Calculated properties

Cr2VNb2N5 (P1, No. 1), Cm-ordered
functional: HSE
remark: doubtful: it includes the strain energy of another functional's geometry
energy relative to the C2/m order: 9.738 meV/atom